First-principles data

Compound  Space group  Theory  Computed VBM–CBM gap [eV]
cesium gold hydride Cs4AuH3  Pmmm  r²SCAN+rVV10  1.77